Rh₂Ti₃V (Cmmm, No. 65)
functional: r2SCAN meta-GGA
mean Ti Bader volume: 10.4 Å^3
mean V Bader volume: 14.9 Å^3
mean Rh Bader volume: 21.0 Å^3

Pd2MnSn (Fm-3m)
functional: r²SCAN+rVV10
enthalpy of formation: -0.55 eV/atom

scandium dodecaboride (100) grown on titanium monosilicide (110)
functional: r²SCAN+rVV10
work of separation per unit area: 2.96 J m⁻²
shortest interatomic distance across the interface: 2.01 Å
contact potential across the interface: 0.917 eV

BaPtSn2Si (I4mm)
functional: PET-OMat-S (machine-learned potential)
enthalpy of formation: -0.63 eV/atom

AsGa₃InPSb₂ (Pmm2, No. 25), -1% uniaxial deformation along [001]
functional: HSE06 hybrid DFT
maximum first-shell P–neighbour separation r_max: 2.563 Å
mean transverse strain ε_trans: 0.317 %

AgCu₃Zr₈ (P4/mmm, No. 123)
functional: r2SCAN meta-GGA
mean Zr Bader volume: 18.7 Å^3
mean Cu Bader volume: 19.8 Å^3
mean Ag Bader volume: 24.0 Å^3

BiNdO₆Sr₂ (P2₁/c, No. 14)
functional: HSE06 hybrid DFT
remark: 4f levels left out
computed bandgap: 3.59 eV

AsBi₂S (R3̄m, No. 166)
functional: r²SCAN+rVV10
ħω_p: 6.72 eV
root-mean-square Fermi velocity: 9.95 ×10⁵ m/s
ρλ: 11.6 ×10⁻¹⁶ Ω m²
ωp,min: 5.80 eV
maximum Drude plasma frequency: 8.26 eV
ρλ product along the best axis: 8.13 ×10⁻¹⁶ Ω m²

AgAuCu₂ (P4/mmm, No. 123)
functional: DFT-LDA
bulk modulus: 174 GPa

Br₃Cl₂HK₆ (C2/m, No. 12)
functional: r²SCAN+rVV10
average volume per atom: 31.5 A^3/atom

As₂Cd₂CsRb (P4mm, No. 99)
functional: r²SCAN+rVV10
remark: doubtful: it includes the strain energy of another functional's geometry
enthalpy of formation: -0.54 eV/atom

Cl₈KRbV₂ (R3̄, No. 148)
functional: r²SCAN+U+rVV10
CBM effective mass: 16.00 m0

zirconium monosulfide(103) surface (I4₁md, No. 109), Zr termination above ZrS, from the bulk band edges
functional: r2SCAN meta-GGA
surface ionisation energy: 3.74 eV

Ba₃S₇Zr₂ (Pnma, No. 62)
functional: r²SCAN+rVV10
density ρ: 4.30 g/cm^3
energy relative to competing phases: 8 meV per atom
E_coh per atom: 5.55 eV/atom

Cs2SeI4 (I4/mmm), -1.5% biaxial strain in the (001) plane
functional: r2SCAN meta-GGA
lowest optical-branch frequency at the BZ center (negative for an imaginary mode): 14.08 1/cm
mean high-frequency relative permittivity: 3.678
n_avg (long-wavelength limit, mean over directions): 1.918

AuC₃Nb₄ (P6₃/mmc, No. 194)
functional: r2SCAN meta-GGA
Nb 4d orbital occupancy per atom: 4.0
EF-referenced center of mass of the occupied Nb 4d partial DOS: -3.77 eV
Au 5d orbital occupancy per atom: 9.6
EF-referenced center of mass of the occupied Au 5d partial DOS: -4.72 eV
C 2p orbital occupancy per atom: 3.2
EF-referenced center of mass of the occupied C 2p partial DOS: -4.55 eV

In₃SiSn₄ (Cmmm, No. 65)
functional: PET-OMAD-S (machine-learned potential)
remark: doubtful
lowest optical-branch frequency at the BZ center (negative for an imaginary mode): 28.07 1/cm

AsCsHTl (P3m1, No. 156)
functional: r²SCAN+rVV10
As-site Vzz: 20.5 ×10²¹ V/m²
asymmetry parameter η of the As EFG tensor: 0.00
As quadrupolar coupling magnitude: 154 MHz
highest nuclear quadrupole resonance frequency of arsenic: 77.2 MHz
H-site Vzz: 1.31 ×10²¹ V/m²
asymmetry parameter η of the H EFG tensor: 0.00

NY₃Zn (Pmmm, No. 47)
functional: optPBE-vdW
enthalpy of formation: -0.81 eV/atom

GeMgO₈P₂ (C2/m, No. 12), temperature: 300 K
functional: r2SCAN meta-GGA
50% thermal conductivity accumulation frequency: 108 1/cm
90% thermal conductivity accumulation frequency: 257 1/cm

Te₄V₂Zr (Cm, No. 8)
functional: HSE06 hybrid DFT
computed bandgap: 0.18 eV

AlSm₂Zn (Cmmm, No. 65)
functional: DFT-LDA
net magnetic moment μ: 2.97 μB/atom

silver gallium sulfide (110)/cadmium silicon arsenide (110) heterojunction
functional: HSE06 hybrid DFT
remark: this method missed its lab check
valence band offset Ev(AgGaS₂) − Ev(CdSiAs₂): -0.90 eV
conduction band offset Ec(AgGaS₂) − Ec(CdSiAs₂): -0.08 eV

CaCoO₆Os (P312, No. 149)
functional: r²SCAN+U
CBM effective mass: 7.70 m0